Computed values

- ZrOS (R-3m): DFT-r2SCAN calculated density 4.43 g cm⁻³, ΔE vs. competing phases 69 meV per atom; vs measured: ZrOS (cubic, P213): density 4.87 g/cm³
- LiYCl₂ (P6₃/mmc, hexagonal): r2SCAN+rVV10 static k value 16.5